* Co₃Ag₂PdSb₆ (space group R3̄): r²SCAN+rVV10 unit-cell volume (hexagonal axes) 690.5 Å³, number of atoms in the cell 36, volume per atom 19.18 Å³
* Nb₅AlC₂ (space group P6̄m2): r2SCAN meta-GGA unit-cell volume (8 atoms) 119.6 Å³, volume per atom 14.96 Å³
* TiCoGe (space group Pnma): DFT (PBEsol) unit-cell volume 160.2 Å³, number of atoms in the cell 12
* lead titanium oxide (space group Amm2): PBEsol+U unit-cell volume 123.1 Å³, number of atoms in the cell 10, volume per atom 12.31 Å³